Simulation summary

triclinic gold vanadium oxide (AuV2O6) (space group P-1, no. 2); r2SCAN+U; unit cell volume (9 atoms): 122.5 Å³
monoclinic hafnium titanium silicide (HfTiSi4) (space group P2/c, no. 13); SevenNet-0 (machine-learned potential); unit cell volume: 181.4 Å³; number of formula units Z: 2